| Formula | Space group | System | Theory | Median group velocity of heat-carrying phonons along the direction of lowest thermal conductivity [km s⁻¹] | Median phonon lifetime (heat-carrying modes, minimum-κ direction) [ps] |
|---|---|---|---|---|---|
| Ga5As3S3 | Pmm2 | at a temperature of 300 K | DFT (r2SCAN) | 1.4 | 65 |